Zr2IrSi2 [P4/mbm]
functional: PBEsol + spin-orbit coupling
temperature coefficient of resistivity at 300 K: 0.38 % per K
electrical resistivity at 77 K: 11 μΩ-cm
resistivity of a 8 nm nanowire along the most favorable of the three axes at 300 K: 68 μΩ-cm
electronic mean free path λ at T = 300 K weighted by contribution to the current: 3.8 nm
Drude lifetime τ$_D$ at T = 300 K: 12 fs
electronic thermal conductivity from the Wiedemann–Franz law at 300 K: 9.1 W/m·K

B2 RhSc [Pm-3m]
functional: r2SCAN
temperature coefficient of resistivity at 300 K: 0.37 % per K
electrical resistivity at 77 K: 0.53 μΩ-cm
resistivity of a 8 nm nanowire along the most favorable of the three axes at 300 K: 24 μΩ-cm
electronic mean free path λ at T = 300 K weighted by contribution to the current: 50 nm
Drude lifetime τ$_D$ at T = 300 K: 65 fs
electronic thermal conductivity from the Wiedemann–Franz law at 300 K: 200 W/m·K